Computed values

crystal & symmetry & system & functional & remark & result \\
\hline
Sc2In4O9 & P-3c1 & In vacancy, site 4d at 1/3 2/3 0.02 & HSE06 & further charges may be stable & (0/−) thermodynamic transition level above the valence band edge 1.52 eV; (0/−) thermodynamic transition level below the conduction band edge 2.49 eV; (−/3−) thermodynamic transition level above the valence band edge 1.68 eV; (−/3−) thermodynamic transition level below the conduction band edge 2.33 eV \\
a-O-Ga (40 at.% Ga, balance O) & - & S$_{O}$, mean over sites & r2SCAN & the same calculation in HSE06 failed its lab check; a learned potential made the glass; only 1 of 6 sites gave a value & (0/−) thermodynamic transition level above the valence band edge 3.08 eV \\
perovskite potassium magnesium fluoride & - & K$_{Mg}$ & r²SCAN with HSE06 band edges & further charges may be stable & (0/−) thermodynamic transition level above the valence band edge 3.08 eV; (0/−) thermodynamic transition level below the conduction band edge 6.52 eV \\
ilmenite zinc metastannate & - & Al$_{Sn}$ & r²SCAN with HSE06 band edges & further charges may be stable & (0/−) thermodynamic transition level above the valence band edge 1.22 eV; (0/−) thermodynamic transition level below the conduction band edge 2.13 eV \\
ordered Cd$_{0.75}$Zn$_{0.25}$Te & P-43m & V$_{Cd}$ & HSE06 & - & (2+/0) thermodynamic transition level above the valence band edge 0.14 eV; (2+/0) thermodynamic transition level below the conduction band edge 1.57 eV; (0/2−) thermodynamic transition level above the valence band edge 0.55 eV; (0/2−) thermodynamic transition level below the conduction band edge 1.16 eV \\
α-Al2O3 & R-3c & Ga on Al's site next to interstitial H & PBE0 & some electrons of Ga_Al–H_i(-2) may be the host's own & (−/2−) thermodynamic transition level above the valence band edge 8.24 eV \\
baddeleyite (zirconium dioxide) & - & nearest-neighbor Nb$_{Zr}$–Sr$_{Zr}$ pair & HSE06 & the host may rearrange around Nb_Zr–Sr_Zr(+1) & (+/−) thermodynamic transition level above the valence band edge 1.07 eV; (+/−) thermodynamic transition level below the conduction band edge 4.14 eV \\
NaLi$_2$CuBr$_4$ (sodium lithium copper bromide) & I-42m & V$_{Li}$ & HSE06 & further charges may be stable & (0/−) thermodynamic transition level above the valence band edge 0.60 eV; (0/−) thermodynamic transition level below the conduction band edge 3.43 eV \\